First-principles data

Within r2SCAN + SOC, cubic sodium tetrathioarsenate (I-43m, no. 217) is found to have a SO split-off energy of 0.045 eV, a valence-band spin splitting of 0.00 meV and a conduction band spin-splitting energy of 0.00 meV.
Within r2SCAN + SOC, rock-salt baria is found to have a SO split-off energy of 0.25 eV, a valence-band spin splitting of 0.00 meV, a linear-in-k valence-band spin-splitting parameter of 0.00 eV Å, a conduction band spin-splitting energy of 0.00 meV and a spin-splitting parameter α of the conduction band of 0.00 eV Å.